Simulation summary

Formula & Symmetry & Method & Result \\
\hline
Li2Tl2STe3 & #5 & MACE-MPA-0 (machine-learned potential) & unit cell volume 505.3 Å³; number of formula units Z 2; volume per atom 31.58 Å³ \\
antifluorite dirubidium telluride & - & r2SCAN+rVV10 & unit cell volume (12 atoms) 608.9 Å³ \\
KBaSr2Ca4Nb8O24 & #47 & r²SCAN & unit cell volume (Z = 1) 510.0 Å³ \\
SrNi5Co2O14 & P-1 & r2SCAN+U & unit cell volume (Z = 1) 276.8 Å³; volume per atom 12.58 Å³ \\
Ru2CuAl6 & #12 & PET-OMAD-S (machine-learned potential) & unit cell volume 248.6 Å³; number of atoms in the cell 18; volume per atom 13.81 Å³ \\
Pd4Ni4Pt & I4/mmm & EAM (force field) & unit cell volume (Z = 2) 236.4 Å³; volume per atom 13.13 Å³ \\
Zn2C & #194 & HSE & unit cell volume 89.62 Å³; number of atoms in the cell 6; volume per atom 14.94 Å³ \\
Be4OsGe & #216 & GGA-PBEsol & unit cell volume 229.0 Å³; number of formula units Z 4; volume per atom 9.542 Å³ \\